DFT results

ZrMo2 (100) grown on MgSb2O6 (001), lattice match 2 by r²SCAN+rVV10 → shortest interatomic distance across the interface 1.95 angstrom, dipole potential step across the interface -1.43 eV
NiAl (110) grown on CaZrO3 (001) by r²SCAN+rVV10 → shortest interatomic distance across the interface 1.81 angstrom, dipole potential step across the interface 1.65 eV